DFT results

Crystal; Symmetry; System; Functional; Remark; Result
FeCo₄Pd; #156; -; r²SCAN; -; lowest optical phonon at the zone centre (negative if imaginary) -60.32 cm⁻¹
KGaPH; #156; -; PBEsol; -; "lowest optical phonon at the zone centre (negative if imaginary) 108.5 cm⁻¹; mean electronic relative permittivity 6.643; long-wavelength refractive index (mean over directions) 2.577; birefringence (extraordinary less ordinary index) -0.577"
CaLaIr; P3m1; on the lattice of SrLaIr; PBEsol; -; lowest optical phonon at the zone centre (negative if imaginary) 85.25 cm⁻¹
ScZrInGa; #99; -; SevenNet-l3i5 (machine-learned potential); doubtful: it relaxed to a cell whose proportions differ from the given one's by over 8%; lowest optical phonon at the zone centre (negative if imaginary) 80.53 cm⁻¹